First-principles data

At the LDA level, GaAl5As6 (Pmm2) shows a volume of the unit cell of 268.5 Å³ and a number of formula units Z of 1.
At the MACE-MPA-0 (machine-learned potential) level, Yb6O6SeS2 (P-31m, #162) (remark: doubtful: it relaxed to a cell whose proportions differ from the given one's by over 8%) shows a volume of the unit cell of 275.5 Å³, a number of formula units Z of 1 and a volume per atom of 18.37 Å³.
At the PBE level, SnSi3 (R3m, #160) shows a volume of the unit cell (hexagonal axes) of 287.7 Å³ and a number of formula units Z of 3.
According to r²SCAN+U, NbNiAg3O5 (P-1, #2) has a volume of the unit cell of 548.0 Å³ and a number of formula units Z of 4.